At the r²SCAN+rVV10 level, SrBi2Se4 in R-3m (at 300 K) shows a median group velocity of heat-carrying phonons along the direction of highest thermal conductivity of 1.2 km s⁻¹ and a τ_median of heat carriers along the axis of largest κ of 14 ps. According to DFT-r2SCAN, Sr2Ag2AsP in P-6m2, No. 187 has a bulk elastic modulus of 58 GPa. According to r²SCAN shifted to the HSE06 gap + SOC, PtGe2Te2Se2 in C2/m has a calculated E_onset − E_g of 0.09 eV, a direct optical absorption onset E_onset at 10 μm⁻¹ of 1.22 eV, a direct-transition absorption coefficient α(589 nm) of 63 per μm and an ideal solar cell efficiency for a 0.5 μm thick absorber with direct absorption only of 9.4 %. At the DFT-r2SCAN level, the (101) face of Rh2Co3 intermetallic in I4/mmm, No. 139 (5.1 Å thick) (remark: doubtful: it includes the strain energy of another functional's geometry) shows a surface formation energy of 2.37 J/m^2. According to DFT-PBEsol, LiGeP in P3m1 (remark: doubtful: two programs disagree under PBEsol) has a min. optical phonon freq. at Γ (imag. as negative) of 136.1 cm⁻¹. According to r²SCAN+rVV10, C5H4BrNO3 in Pna21, No. 33 has a ΔE_hull of 546 meV per atom, an E_coh of 4.64 eV atom⁻¹ and a ρ_calc of 2.21 g/cm^3. According to PBEsol + SOC, ZrTi3Sb2P2 in P3m1, No. 156 has a superconducting transition temperature for μ* = 0.10 of 0.00 K and a superconducting transition temperature for μ* = 0.16 of 0.00 K. According to rev-vdW-DF2, HgB2C8As8 in P-3m1, No. 164 has a formation energy of 1.37 eV atom⁻¹. At the OFR2 level, Si substituting for Al in Y3AlN in Pm-3m (1 in 8) (remark: doubtful: it includes the strain energy of another functional's geometry) shows a substitution energy E_sub of -0.03 eV. According to DFT-r2SCAN, BaCePt2As2 in P-3m1 has a calculated band gap including spin-orbit coupling of 0.00 eV. At the DFT-r2SCAN level, Mg3MnAu4 intermetallic in P4/mmm, No. 123 shows an average net Bader charge per Mg atom of 1.62 e, an average net Bader charge per Mn atom of 0.97 e and an average net Bader charge per Au atom of -1.46 e. At the HSE12+SOC level, LaPdZnGa2 intermetallic in I-4m2, No. 119 shows a calculated band gap of 0.00 eV. At the r²SCAN+rVV10 level, Ta3MoSeS7 in R3m shows a stiffness matrix element C11 of 204 GPa, a stiffness matrix element C12 of 65.3 GPa, a stiffness matrix element C13 of 9.3 GPa, a stiffness matrix element C33 of 49.3 GPa, a stiffness matrix element C44 of 13.0 GPa and a stiffness matrix element C14 of 3.1 GPa. According to r²SCAN with HSE06 band edges, a vacancy on the oxygen sublattice in lithium tantalum oxide LiTaO2 in P63/mmc, No. 194 (under the most favorable growth conditions for the defect) has an energy of defect formation with the Fermi level at the gap centre of 1.30 eV. According to DFT-r2SCAN, La8Ir4In intermetallic in C2/m, No. 12 has a lanthanum 5d occupation number per atom of 2.1, a band center ε_5d − E_F of occupied La states of -2.14 eV, a lanthanum 4f occupation number per atom of 0.2, a band center ε_4f − E_F of occupied La states of -2.10 eV, an iridium 5d occupation number per atom of 8.0 and a band center ε_5d − E_F of occupied Ir states of -2.77 eV. At the DFT-r2SCAN level, BaSrAu2 in P4/mmm shows a G-modulus of 16.9 GPa, a Young's modulus E of 44.6 GPa, a Poisson coefficient of 0.31, a ρ_calc of 8.68 g/cm^3, a K of 40.0 GPa and a universal anisotropy factor A_U of 0.03. At the r²SCAN+U level, SnGeVO6 in P42nm shows an average electron effective mass of 4.10 mₑ. At the DFT-r2SCAN level, PbRe2O6 in R-3m shows a G-modulus of 69.0 GPa, a Young's modulus E of 174 GPa, a Poisson coefficient of 0.26, a ρ_calc of 9.56 g/cm^3, a K of 119 GPa and a universal anisotropy factor A_U of 2.0. According to r²SCAN+U, Ba3NiSb2O9 in P63/mmc, No. 194 (at 600 kelvin) has a cutoff frequency for 50% of the phonon heat transport in 100 nm grains of 68 cm⁻¹ and a cutoff frequency for 90% of the phonon heat transport in 100 nm grains of 353 cm⁻¹. According to r²SCAN+rVV10, Ce3SbSe2 in P-3m1, No. 164 has a N(E_F) with SOC of 0.61 per eV per atom. According to SevenNet-l3i5 (machine-learned potential), Mg2ZnCdSn2O8 in Imm2 has a polycrystalline shear modulus in the Voigt-Reuss-Hill approximation of 52.97 GPa, a Hill Young's modulus E_H of 139.8 GPa, a ν_VRH of 0.319, an aggregate compressional wave velocity V_P of 5.987 km s⁻¹, a transverse wave speed c_T in a polycrystalline solid of 3.085 km s⁻¹ and a Debye temperature from elastic constants of 441.8 K. According to DFT-r2SCAN, the iridium silicide IrSi2 in Fm-3m, No. 225 has a bulk elastic modulus of 200 GPa. According to DFT-r2SCAN, La8RhCu2 intermetallic in C2/m, No. 12 has a stiffness matrix element C11 of 51.6 GPa, a stiffness matrix element C12 of 35.9 GPa, a stiffness matrix element C13 of 37.6 GPa, a stiffness matrix element C22 of 53.3 GPa, a stiffness matrix element C23 of 31.9 GPa and a stiffness matrix element C33 of 53.7 GPa. According to r²SCAN+rVV10 with HSE06 band edges, a nickel-on-tin substitution in beryllium cadmium tin arsenide BeCdSn2As4 in I-4, No. 82 (Wyckoff 2d, x = 0, y = 0.5, z = 0.75) has a zero-phonon energy for electron capture at a centre of charge 0 of 0.42 eV, an E_rel (e⁻ capture at q = 0) of 0.14 eV, a mean phonon energy ħω for electron capture at q = 0 of 23 meV, a lower bound on the electron–phonon coupling strength (Huang–Rhys S) for electron capture at defect charge 0 of 6.2, a configuration-coordinate crossing-point barrier for electron capture by the 0 charge state of 0.13 eV and a luminescence band maximum for radiative capture of an electron by the defect with charge 0 of 0.28 eV.